DFT results

With r2SCAN+U shifted to the HSE06 gap, we obtain for Rb2V4O9 (P42/m) a refractive index at 589 nm (across c) of 1.84 and a refractive index at 589 nm (along c) of 1.99.

Calculations on Ca4PdIn3 (P4/mmm) with r2SCAN meta-GGA yield an absorption of a small sphere in water (400 to 700 nm) of 31 μm²/μm³ and an absorption of a small sphere in water (700 to 1350 nm) of 5.6 μm²/μm³.

Calculations on the nitrogen-hydrogen pair (N_i–H_i) in monoclinic hafnium oxide with PBE0 (remark: H_i–N_i(-2) can rearrange into a lower defect; the host may rearrange around H_i–N_i(-2); the host may rearrange around H_i–N_i(-4); H_i–N_i(-4) may not be converged; H_i–N_i can rearrange into a lower defect) yield a transition level above valence band (-2/-4) of 5.53 eV.

Calculations on orthorhombic La4O4Se3 (No. 38) (at 600 kelvin) with r2SCAN meta-GGA yield a lattice thermal conductivity within one 100 nm grain (a) of 2.1 W/(m K), a lattice thermal conductivity within one 100 nm grain (b) of 2.6 W/(m K) and a lattice thermal conductivity within one 100 nm grain (c) of 0.98 W/(m K).

With r2SCAN meta-GGA, we obtain for orthorhombic strontium hafnate (No. 63) a bulk modulus of 167 GPa.

With HSE06 hybrid DFT, we obtain for SrSiNb2O8 (C2/m) a lowest optical phonon at the zone centre (negative if imaginary) of 68.10 cm⁻¹.

With r2SCAN meta-GGA, we obtain for orthorhombic Ni14IrSn (No. 38) a states at the Fermi level of 1.11 per eV per atom.

Calculations on tetragonal In4Ga2Sb3As3 (No. 115) with PET-MAD-S 1.6 (machine-learned potential) yield a bulk modulus of 51 GPa.